First-principles data

- Cu₂ZnGeSe₄(101)/GaSe(0001) [P6₃/mmc] interface: r2SCAN+rVV10 work of interfacial separation 0.20 J/m2, shortest interatomic distance across the interface 3.43 angstrom, interface dipole barrier -0.01 eV
- Ca₄PSe₂Br (P2/m, no. 10): r2SCAN+rVV10 average electron effective mass 0.42 m0
- perovskite SrHfS3 (Pnma), self-trapped hole: r²SCAN (remark: no self-trapped carrier was found) trapping energy 0.00 eV
- LaTi2Al20 (Fd-3m): r²SCAN bulk modulus K 93 GPa
- lanthanum nickel iridium arsenide La₂Ni₃IrAs₄ (P-4m2, no. 115): r²SCAN E_form -0.89 eV/atom
- Sc₈AsP₃Te₄ (R-3m, no. 166): r²SCAN n(Sc 3d) per atom summed over filled states 1.9, normalized first moment of the occupied Sc 3d projected density of states about E_F -2.92 eV, n(As 4s) per atom summed over filled states 1.6, normalized first moment of the occupied As 4s projected density of states about E_F -11.52 eV, n(As 4p) per atom summed over filled states 4.1, normalized first moment of the occupied As 4p projected density of states about E_F -3.39 eV
- barium zinc sulfide Ba₂ZnS₃ (Pnma, no. 62): a learned potential, on slabs that it relaxed and DFT didn't average surface energy of the equilibrium crystal shape from slabs relaxed with a machine-learned potential rather than DFT 0.61 J/m2, surface area share of the dominant form in the equilibrium morphology (slabs relaxed by ML potential, not DFT) 44 %, Wulff shape flatness (MLIP-relaxed slabs, no DFT relaxation) 1.02, elongation of the Wulff polyhedron based on surface slabs relaxed by a machine-learned force field instead of DFT 1.33, sphericity of the equilibrium crystal shape from slabs relaxed with a machine-learning potential rather than DFT 0.897
- manganese indium tin sulfide MnIn₄SnS₈ (R3m, no. 160): r²SCAN mean on-site force constant Φ_ii of Mn 77 N/m, mean on-site force constant Φ_ii of In 111 N/m, mean on-site force constant Φ_ii of Sn 109 N/m, mean on-site force constant Φ_ii of S 102 N/m